- BaPtTe in #109: SevenNet-l3i5 (machine-learned potential) unit cell volume (Z = 4) 361.1 Å³
- ordered InAs0.25Sb0.75 in #23: DFT (PBEsol) cell volume (16 atoms) 410.2 Å³
- D03 Ta3W in Fm-3m: r²SCAN+rVV10 volume of the unit cell (Z = 4) 275.5 Å³
- LiTlBeCl6 in #1: r²SCAN+rVV10 cell volume V 209.0 Å³, number of atoms in the cell 9
- W3MoO12 in #38: DFT (r2SCAN) conventional cell volume 449.2 Å³, number of formula units Z 2
- NbMo2Cu in #40: hybrid DFT (HSE06) unit cell volume (Z = 4) 241.6 Å³
- B2 AuLu in #221: DFT (PBEsol) unit cell volume (Z = 1) 41.75 Å³, volume per atom 20.88 Å³
- ThTeSe in #62: r²SCAN+rVV10 unit-cell volume 336.4 Å³, number of atoms in the cell 12